formula & space group & system & method & remark & result & experiment \\
\hline
Pd$_{6}$CrTa & P4/mmm & - & r2SCAN & - & magnetic moment 0.00 Bohr magnetons per atom & - \\
NbNi2Te2Se & P21/m & - & r2SCAN+rVV10 & - & Ni-3d N(E$_{F}$) per eV per Ni atom 0.59; Nb-4d N(E$_{F}$) per eV per Nb atom 0.41; Te-5s N(E$_{F}$) per eV per Te atom 0.009; Te-5p N(E$_{F}$) per eV per Te atom 0.31; Se-4p N(E$_{F}$) per eV per Se atom 0.23 & - \\
MgVO3 & Cmcm & -3% biaxial strain in the (010) plane, other dimensions held & HSE06 & - & calculated band gap 3.95 eV & - \\
SnAg$_{2}$S$_{2}$Te & Cmc2$_{1}$ & +1.5% strain along [100], no Poisson relaxation & PBEsol & - & elastic strain energy 1.215 meV atom⁻¹; uniaxial tensile stress (negative in compression) 1.040 GPa & - \\
Mo$_{2}$VS$_{4}$ & C2/c & - & r2SCAN & - & average QTAIM charge of V 1.33 e; average QTAIM charge of Mo 1.22 e; average QTAIM charge of S -0.94 e & - \\
TmAgPb & P-62m & - & r2SCAN & - & volume 23.8 Å^3/atom & - \\
VScCl$_{6}$ & C2/c & - & r2SCAN+U+rVV10 & - & maximum spin moment within an atomic sphere 1.75 Bohr magnetons & - \\
Ga$_{2}$Na$_{2}$GeO$_{6}$ & C2/m & N-for-O substitution (NO), Wyckoff position 4i (0.25, 0, 0.31) & r2SCAN with HSE06 band edges & - & full width at half maximum of the emission band at 300 K for electron capture at charge 0 0.69 eV & - \\
CrSb$_{3}$Se$_{8}$ & R$\bar{3}$m & - & revTPSS & - & magnetic moment 0.18 Bohr magnetons per atom & - \\
MoBaO$_{3}$ & R$\bar{3}$m & - & r2SCAN & - & mass density 6.80 g/cc; E$_{compound}$ − E$_{competing}$ phases 27 meV atom⁻¹; crystal binding energy relative to isolated atoms 5.85 eV/atom; D(E$_{F}$) 0.21 per eV per atom & MoBaO3 (cubic perovskite, Pm-3m): density = 7.08 g/cm³ (theoretical density) \\
UGaRbCl$_{6}$ & P$\bar{3}$1c & - & r2SCAN+U & - & magnetisation μ$_{0M}$ 0.072 T & - \\
Nb$_{10}$SrSiO$_{19}$ & P6$_{3}$ & - & r2SCAN & - & energy above the convex hull 0.0 meV atom⁻¹; crystal binding energy relative to isolated atoms 6.79 eV/atom; mass density 5.95 g/cc & - \\
crystalline Os$_{3}$Zr/HfO$_{2}$ interface, interfacial oxygen 2 nm⁻² & - & - & r2SCAN & a learned potential made the glass & separated-electrode WF 4.604 eV; work of adhesion W$_{ad}$ for rigid separation 3.786 J/m^2 & - \\
RuV$_{2}$Ti & F$\bar{4}$3m & - & HISS & - & N(E) within ~0.2 eV of E$_{F}$ 0.966 states/eV per atom; average v$_{F}$ 4.313 10⁵ m/s & - \\
PuYO$_{4}$ & P4/mmm & - & r2SCAN & - & energy above the convex hull 39 meV atom⁻¹; crystal binding energy relative to isolated atoms 6.60 eV/atom; mass density 8.80 g/cc; E$_{form}$ (SOC) -3.527 eV/atom & - \\
ScMn$_{3}$N$_{4}$ & I4/mmm & - & r2SCAN & - & shear modulus G 135 GPa; modulus of elasticity 330 GPa & - \\
Pd2PtAg2Au2 & C2/m & - & r2SCAN & - & ε$_{2}$ at 0.5 eV excluding the intraband (Drude) term 90; ε$_{2}$ at 0.75 eV excluding the intraband (Drude) term 53; ε$_{2}$ at 1 eV excluding the intraband (Drude) term 41; ε$_{2}$ at 1.25 eV excluding the intraband (Drude) term 38; ε$_{2}$ at 1.5 eV excluding the intraband (Drude) term 30; ε$_{2}$ at 2 eV excluding the intraband (Drude) term 17 & - \\
Bi2AlS4Cl & C2/m & - & r2SCAN+rVV10 & - & shortest Al–S bond length 2.39 Å; shortest Bi–S bond length 2.65 Å; shortest Bi–Cl bond length 3.05 Å & - \\
ordered Cd$_{0.2}$Hg$_{0.2}$Mg$_{0.3}$Zn$_{0.3}$Se & Pm & - & PBEsol & - & photon energy at which the absorption coefficient reaches 10 μm⁻¹ 2.392 eV; spectral reflectance at 589 nm 25.11 %; 589 nm refractive index 2.968; k at 589 nm 0.328; 193 nm refractive index 2.090 & - \\
Al$_{4}$Ga$_{2}$RhLa & P4/mmm & - & r2SCAN & - & CIE 1976 lightness 77; color coordinate a* 2; yellowness (b*) 2; C* 3 & - \\
La6Zn5Si & Cmmm & - & r2SCAN & - & R(450 nm) 57 %; R(550 nm) 60 %; R(633 nm) 61 %; R(650 nm) 61 % & - \\
Cs2GeOSeS & C2/m & - & r2SCAN + SOC & - & spin-orbit-induced spin splitting in the valence band 0.00 meV; linear-in-k valence-band spin-splitting parameter 0.00 eV Å; CB spin splitting 0.00 meV; linear spin-splitting coefficient of the conduction band 0.00 eV Å & - \\
AcCl$_{3}$ & P6$_{3}$/m & interstitial Cu (Cu$_{\mathrm{i}}$) & HSE06 & further charges may be stable & E(+2/+1) - E$_{VBM}$ 1.14 eV; E$_{CBM}$ - E(+2/+1) 5.23 eV; E(+1/−1) - E$_{VBM}$ 5.57 eV; E$_{CBM}$ - E(+1/−1) 0.80 eV & - \\
Al$_{2}$Se$_{5}$ & C2/m & -3% [010] uniaxial strain & HSE06+D3(BJ) & - & wavenumber of the lowest-lying optical phonon at the Brillouin zone centre (negative if imaginary) -74.46 1/cm & - \\